Calculated properties

At the r2SCAN level, BaCu(SeO$_3$)$_2$ (P2$_1$/c, monoclinic) shows an electron density of states mass of 13 m_e, an effective density of conduction states at 300 K of 1.1e+21 per cm³, a distance to the next conduction band of its spin of 0.00 eV, a distance to the conduction bottom of the other spin of 2.37 eV, a hole mass of 8.3 m_e and a hole density of states mass of 6.1 m_e.
At the r2SCAN+U+rVV10 level, Rb$_2$VIBr$_5$ (Imm2, orthorhombic) shows an energy above hull of 69 meV/atom, a density of 4.27 g/cm³ and a formation energy with spin-orbit coupling of -1.317 eV/atom.
According to MS2, YHf$_2$Co$_3$ (P4/mmm, tetragonal) (remark: doubtful) has a density of states within about 0.2 eV of the Fermi level of 0.372 states/eV per atom and a largest spin moment on one atom of 1.195 μB.
At the r2SCAN level, Zr$_6$MnSn$_2$ (P$\bar{6}$2m, hexagonal) shows a nearest neighbours (Zr–Mn) of 2.67 Å and a nearest neighbours (Zr–Sn) of 3.02 Å.
At the r2SCAN + SOC level, p-type carriers in La$_2$Te$_4$O$_{11}$ (C2/c, monoclinic) shows a highest power factor over relaxation time (900 K) of 9.2 ×10¹⁰ W/(m K² s).
According to PBEsol, V$_3$Mn$_2$ReCo$_3$Pt$_3$ (P$\bar{1}$, triclinic) ((100) biaxial strain, ε$_∥$ = +1.5%, ε$_⊥$ = 0) (remark: doubtful) has a mean distance to the nearest neighbour of 2.580 Å, a shortest distance from Co to its first shell of neighbours of 2.569 Å and a longest distance from Co to its first shell of neighbours of 2.660 Å.
According to r2SCAN+SOC, a neutral aluminum vacancy defect (Vac$_\text{Al}$) (next to 6 Al, 2 Ru and 4 W) in W$_2$RuCuAl$_4$ (Pmm2, orthorhombic) (32-atom cell, chemical potentials of the pure elements) has a formation energy of 2.56 eV.
According to MACE-MPA-0 (machine-learned potential), TaNb$_4$N$_5$ (R$\bar{3}$m, rhombohedral) has a volume of 11.0 Å³/atom.